Calculated properties

[PBEsol] TaBi2VO10 (Amm2): unit cell volume = 479.0 Å³, number of formula units Z = 2, volume per atom = 17.11 Å³
[r²SCAN+rVV10] AuTeI3 (P1): unit-cell volume (10 atoms) = 384.8 Å³, volume per atom = 38.48 Å³
[PBEsol] Cd4SSe3 (R3m): volume of the unit cell (hexagonal axes) = 653.6 Å³, number of formula units Z = 3
[r²SCAN+D3(BJ)] SSe5Zr3 (P3m1): cell volume = 225.7 Å³, number of formula units Z = 1
[SevenNet-l3i5 (machine-learned potential)] BaO6PbZr2 (P4/mmm): unit cell volume = 151.8 Å³, number of formula units Z = 1, volume per atom = 15.18 Å³
[rev-vdW-DF2] GeSb2Se4 (R3m): unit cell volume (hexagonal axes) = 544.1 Å³, number of atoms in the cell = 21
[PBEsol] trisilver phosphate (Ag3PO4) (R3c): unit cell volume (hexagonal axes, 48 atoms) = 647.0 Å³, volume per atom = 13.48 Å³
[r²SCAN] Pa2CmO6 (P-3m1): unit-cell volume (9 atoms) = 123.2 Å³, volume per atom = 13.69 Å³
[PBEsol] Ba2O6TeZn (Fm-3m): unit-cell volume = 534.6 Å³, number of formula units Z = 4
[PBE+D3(BJ)] InGa5As6 (P3m1): unit cell volume = 288.3 Å³, number of formula units Z = 1
[PBE] Mn5O12Zn3 (P1): volume of the conventional unit cell (20 atoms) = 200.6 Å³, volume per atom = 10.03 Å³
[r²SCAN] ordered Zn0.8Hg0.2S (R3m): unit-cell volume (hexagonal axes, 30 atoms) = 621.8 Å³